| Formula | Symmetry | Theory | Result |
|---|---|---|---|
| Bi2OSF2 | Pmc21 | r²SCAN+rVV10 | Bi–O nearest-neighbor distance 2.18 angstrom; Bi–F nearest-neighbor distance 2.43 angstrom; Bi–S nearest-neighbor distance 2.63 angstrom |
| Sc₅Ru₄Sn | P4/mmm | r²SCAN | average volume per atom 17.5 Å³ per atom |